Computed values

Q: What does r2SCAN meta-GGA give for orthorhombic Al5As2PSe3 in Pmm2 (T = 300 K)?
A: The frequency below which heat is carried in 100 nm grains (50%) is 83 cm-1 and the frequency below which heat is carried in 100 nm grains (90%) is 152 cm-1.

Q: What does r2SCAN+rVV10 with HSE06 band edges give for a GeSe(001) (Pnma)/SrNb2O6(010) (P21/c) stack?
A: The valence offset (film less substrate) is 3.25 eV and the conduction offset (film less substrate) is 0.0685 eV.

Q: What does HSE06 hybrid DFT give for La on Al's site next to a vacancy of O in alpha-Al2O3 in R-3c (remark: shallow levels aren't counted)?
A: The lowest stable charge is -2 e.

Q: What does r2SCAN meta-GGA give for ZrTi2N2 in R-3m?
A: The magnetic moment is 0.00 μB/atom.